Calculated properties

compound, symmetry, system, theory, remark, result
strontium tellurate (SrTeO4), Pbcn, holes, HSE06 + spin-orbit coupling, -, Seebeck coefficient S at T = 600 K and doping concentration 1e+18 cm⁻³ 806 uV/K; Seebeck coefficient S at T = 600 K and doping concentration 1e+19 cm⁻³ 607 uV/K; Seebeck coefficient S at T = 600 K and doping concentration 1e+20 cm⁻³ 409 uV/K; Seebeck coefficient S at T = 600 K and doping concentration 1e+21 cm⁻³ 216 uV/K
Sn3TiO8, Immm, O self-interstitial (O_{i}), hybrid DFT (HSE06), further charges may be stable, transition level (-2/0) above Ev 2.76 eV; transition level (-2/0) below Ec 1.02 eV
USbAs, P4/nmm, -, DFT (r2SCAN), -, average U Bader charge 1.65 e; average Sb Bader charge -0.39 e; average As Bader charge -1.26 e
palladium diselenide (PdSe2), P2_1/c, -, WC, doubtful: the cell's symmetry or starting geometry may have kept it from a lower structure, frequency of the lowest Γ-point optical mode (negative values denote imaginary frequencies) 51.23 cm-1
TaCrP, P4/nmm, -, DFT (r2SCAN), -, Im ε_inter at ħω = 0.5 eV 64; Im ε_inter at ħω = 0.75 eV 52; Im ε_inter at ħω = 1 eV 41; Im ε_inter at ħω = 1.25 eV 38; Im ε_inter at ħω = 1.5 eV 37; Im ε_inter at ħω = 2 eV 27
Cu2CaO3, Pmmn, -, DFT (r2SCAN), -, "first-order pressure coefficient of the electronic gap 3.3 meV/GPa; computed ∂Eg/∂(ln V) -0.21 eV; computed direct band gap deformation potential ∂Eg,dir/∂ln V -0.34 eV; d ln M/d ln V -0.02; bulk modulus 64.2 GPa"
RuAuF6, R-3, -, DFT (r2SCAN), -, mh (∥ ab) 1.3 m_0; hole effective mass along the c axis 1.4 m_0
Be2Si8C9, P-4m2, -, DFT (r2SCAN), -, ΔEf -0.27 eV/atom
Cu4Zr3Ge2, P-62m, -, DFT (r2SCAN), -, magnetization M 0.00 Bohr magnetons per atom
La2Cu2GeGa, P-6m2, -, DFT (PBEsol), -, frequency of the lowest Γ-point optical mode (negative values denote imaginary frequencies) 38.01 cm-1; e-ph resistivity at 300 K (I ∥ ab) 77.64 micro-ohm cm; phonon-limited resistivity along the c axis at 300 K 261.8 micro-ohm cm; electron-phonon coupling strength λ 1.205; electron mean free path at 300 K 3.106 nm
Tl3Pr2DyTe6, C2/m, -, r2SCAN+rVV10, 4f levels left out, computed smallest valence-to-conduction band separation at the same k-point 1.48 eV; computed band gap in the presence of spin-orbit coupling 0.61 eV; computed minimum direct band gap with spin-orbit coupling 1.28 eV
Sc4Ni2PdCu, R-3m, -, DFT (r2SCAN), -, shear modulus G 45.2 GPa; Young modulus 119 GPa; lateral contraction ratio ν 0.32; density 5.87 g cm⁻³; bulk modulus 112 GPa; universal anisotropy index A^U 0.00
double perovskite PtMgLa2O6, -, temperature: 300 K, DFT (r2SCAN), -, cubic-to-harmonic force ratio in percent at classical thermal displacements 15; four-phonon percentage of the total scattering rate of heat-carrying phonons 5; percentage of lattice thermal conductivity from wave-like tunnelling 7
CrGaIn2O6, R3, -, hybrid DFT (HSE06), -, computed energy band gap 3.25 eV
CoCaC, P-1, -, DFT (r2SCAN), -, magnetization M 0.08 Bohr magnetons per atom
film of Ti3AlC (111) [Pm-3m] on gold (111) [Fm-3m], -, -, r2SCAN+rVV10, -, work of interfacial separation 4.15 J m-2; d_min (film–substrate) 2.71 Å; Φ(film) − Φ(substrate) -0.697 eV